formula	symmetry	theory	remark	result
Ag2 Ba1 Se2 Si1 Te2	C2	PBEsol	-	unit-cell volume 443.4 Å³; number of formula units Z 2; volume per atom 27.71 Å³
As1 Nb1 O3	P-1	r2SCAN+rVV10	-	volume of the conventional unit cell 1140 Å³; number of atoms in the cell 80
Al2 Rh1 W1	Cmmm	HSE06	-	unit-cell volume 113.8 Å³; number of formula units Z 2
Zn4SSe3	Cc	PBE+D3	-	volume of the unit cell 705.0 Å³; number of formula units Z 4
B1 Br1 Cl1 I1	P2₁/m	PET-MAD-S 1.6+D3(BJ) (machine-learned potential)	-	unit cell volume (8 atoms) 254.1 Å³; volume per atom 31.76 Å³
Ba2 Mg1 P2	Cmc2₁	PET-MAD-S 1.6 (machine-learned potential)	-	unit-cell volume 612.3 Å³; number of formula units Z 4
Mn1 O3 Se1	Pnma	r2SCAN	not the ground state	cell volume V (Z = 4) 246.1 Å³
Co1 Nb1 Si1	F-43m	PBEsol	-	unit-cell volume 172.9 Å³; number of atoms in the cell 12; volume per atom 14.41 Å³
K2Na2WO5	C2/m	r2SCAN+rVV10	-	unit cell volume (Z = 4) 633.6 Å³; volume per atom 15.84 Å³
KAgH3	I4/mmm	PET-OMat-S (machine-learned potential)	-	unit cell volume 283.0 Å³; number of formula units Z 4; volume per atom 14.15 Å³
Ba2 Co1 O6 Pb1	Fm-3m	r2SCAN+U	-	unit-cell volume 549.2 Å³; number of formula units Z 4
Co2 Fe2 Mn1 Y1	Imm2	r2SCAN	-	conventional cell volume 173.0 Å³; number of formula units Z 2; volume per atom 14.42 Å³
Ba1 I1 Se1	Immm	PBEsol	-	unit cell volume (12 atoms) 470.8 Å³; volume per atom 39.23 Å³
Cd3 O4 Zn1	Pmmm	PBEsol	-	cell volume 97.19 Å³; number of formula units Z 1; volume per atom 12.15 Å³
N2 Si1 Zr1	Pmmn	PBE	-	volume of the unit cell 80.69 Å³; number of atoms in the cell 8
Al4 Ba1 Ca1 Se4 Te4	C222	N12	-	cell volume 834.5 Å³; number of atoms in the cell 28; volume per atom 29.80 Å³
Al1 Ba1 Li2	Cmcm	BEEF-vdW	-	unit cell volume (Z = 4) 458.0 Å³
Fe6 Pd12 Zn1	R-3	r2SCAN	-	unit cell volume (hexagonal axes, Z = 3) 807.7 Å³
Ge3PbC6	R3m	r2SCAN+rVV10	-	conventional cell volume (hexagonal axes) 359.5 Å³; number of atoms in the cell 30
In4BiP3	I4mm	PBE	-	volume of the conventional unit cell (Z = 2) 420.9 Å³
ScInN	P42/m	r2SCAN	-	unit cell volume (12 atoms) 214.3 Å³
Ag1 Co3 Ni2	P4/mmm	EAM (force field)	doubtful: it relaxed to a cell whose proportions differ from the given one's by over 8%	volume of the unit cell 72.78 Å³; number of formula units Z 1; volume per atom 12.13 Å³
Pt1 Te5	P-3m1	r2SCAN	-	unit cell volume (6 atoms) 187.6 Å³
Hg1 Mg1 S2	P3m1	PBEsol	-	unit cell volume 96.02 Å³; number of formula units Z 1